Within r2SCAN meta-GGA, U3As2P (No. 164) is found to have an energy of formation of -1.25 eV per atom.
Within r2SCAN meta-GGA, zinc squarate (ZnC4O4) (No. 12) is found to have a density of 3.01 g/cm³, an energy above competing phases of 403 meV/atom and a cohesive energy of 5.51 eV/atom.